[r2SCAN] Th3Pd2Si4 [No. 12]: magnetization M = 0.00 μB per atom
[r2SCAN+rVV10] HfZrSe2 [Pmma]: magnetization M = 0.00 μB per atom
[r2SCAN] Ti2VZn2 [No. 12]: magnetization M = 0.00 μB per atom
[r2SCAN+rVV10] Te3Se [C2/m]: magnetization M = 0.00 μB per atom
[r2SCAN] Sc5TiB8O2 [No. 10]: magnetization M = 0.00 μB per atom
[r2SCAN+rVV10] Ga4SnSb2Se [No. 82]: magnetization M = 0.00 μB per atom
[r2SCAN] PaTa2B3O12 [No. 70]: magnetization M = 0.00 μB per atom
[r2SCAN+rVV10] RbNbCl6 [No. 15]: magnetization M = 0.00 μB per atom
[r2SCAN+rVV10] Pb4S3F2 [R-3m]: magnetization M = 0.00 μB per atom
[r2SCAN] Ce2SnH2 [I4/mmm]: magnetization M = 0.00 μB per atom
[r2SCAN] Ca2PdAs [Amm2] (remark: the magnetic order is undecided): magnetization M = 0.11 μB per atom
[r2SCAN+rVV10] Zr2MoO7 [No. 2]: magnetization M = 0.00 μB per atom
[PBEsol] KFeSe2 [No. 15], under biaxial strain of -0.75% in the (001) plane: magnetization M = 0.00 μB per atom
[r2SCAN] ZrZnGa2 [No. 131]: magnetization M = 0.00 μB per atom
[r2SCAN+rVV10] Y7IrSe5 [Cmc21]: magnetization M = 0.03 μB per atom
[r2SCAN] LiEuW2O8 [No. 13]: magnetization M = 0.50 μB per atom
[r2SCAN+U] Zn9Mn3(PO4)8 [No. 2]: magnetization M = 0.10 μB per atom
[HSE06+D3] AgGaP2S6 [P-31c]: magnetization M = 0.00 μB per atom
[HSE12] KCrS2 [P-3m1]: magnetization M = 0.75 μB per atom
[PBEsol+SOC] Ni9GaGe2 [No. 164]: magnetization M = 0.05 μB per atom
[r2SCAN] CuMgCr4Se8 [No. 216]: magnetization M = 0.80 μB per atom
[r2SCAN] LuNpO4 [No. 166]: magnetization M = 0.33 μB per atom
[r2SCAN] ScPaVO6 [No. 5]: magnetization M = 0.11 μB per atom
[PBEsol] CoRuNi2 [Pmm2], Pmm2 order (remark: doubtful): magnetization M = 0.51 μB per atom